{"formula": "Ag3IrO4", "sg": "#91", "xc": "HSE06", "computed energy band gap [eV]": 1.0}
{"formula": "Y2HfS5", "sg": "#63", "xc": "r2SCAN", "r²SCAN energy gap without spin-orbit interaction [eV]": 2.16}
{"formula": "amorphous Y79Al21 oxynitride with 7% N", "xc": "r2SCAN+rVV10", "remark": "a learned potential made the glass", "amorphous limit of thermal conductivity (Cahill–Pohl) at room temperature [W/(m K)]": 0.99, "glass-limit thermal conductivity from Cahill's formula for T ≫ Θ_D [W/(m K)]": 1.1, "longitudinal sound velocity [km/s]": 5.80, "shear wave velocity [km/s]": 3.04}
{"formula": "α-GaTe", "xc": "r2SCAN + SOC", "valence-band spin splitting Δ_v [meV]": 0.00, "valence-band spin-splitting coefficient α [eV Å]": 0.00, "spin splitting of the conduction band [meV]": 0.00, "spin-splitting parameter α of the conduction band [eV Å]": 0.00}